[SevenNet-l3i5 (machine-learned potential)] Zr4TiAl3 (Fmmm, no. 69): volume of the unit cell (Z = 4) = 627.8 Å³
[r2SCAN] Rh2InSi (Pmmn): unit cell volume (8 atoms) = 131.4 Å³, volume per atom = 16.43 Å³
[PBE] ScInN2 (R-3m, no. 166): unit cell volume (hexagonal axes) = 148.4 Å³, number of formula units Z = 3
[HISS] Ba2SrCa3As6 (R32, no. 155): cell volume (hexagonal axes) = 1100 Å³, number of formula units Z = 3, volume per atom = 30.55 Å³
[r²SCAN+rVV10] K2AgBiCl6 (Fm-3m): volume of the conventional unit cell (Z = 4) = 1200 Å³
[r²SCAN+rVV10] BiAu2SbTe2 (Cc, no. 9): unit cell volume (Z = 4) = 666.7 Å³
[PBE] CaSrTi2O6 (P4/mmm, no. 123): volume of the unit cell = 119.9 Å³, number of atoms in the cell = 10
[AM05] Ga3PO7 (R3m, no. 160): volume of the conventional unit cell (hexagonal axes, 33 atoms) = 368.2 Å³
[MEAM (force field)] ε-Fe: unit cell volume = 23.52 Å³, number of atoms in the cell = 2
[PET-OMat-S (machine-learned potential)] Sn2Zn5Se2Te5 (R3m, no. 160): cell volume V (hexagonal axes, 42 atoms) = 1334 Å³, volume per atom = 31.77 Å³
[AM05] PdIn (Pm-3m): unit cell volume = 34.06 Å³, number of formula units Z = 1
[r²SCAN+rVV10] Mg2HfIn3 (Cmmm, no. 65): unit-cell volume = 254.6 Å³, number of atoms in the cell = 12
[r2SCAN] InNbO4 (P-1, no. 2): unit cell volume = 277.8 Å³, number of formula units Z = 4
[PET-MAD-S 1.6 (machine-learned potential)] InGaAl2Se6 (R3): cell volume V (hexagonal axes) = 659.7 Å³, number of atoms in the cell = 30
[PBEsol] TiTaRu2 (Fm-3m, no. 225): cell volume (16 atoms) = 237.1 Å³, volume per atom = 14.82 Å³
[PBEsol] TiTaO4 (I41md, no. 109): unit cell volume = 266.9 Å³, number of formula units Z = 4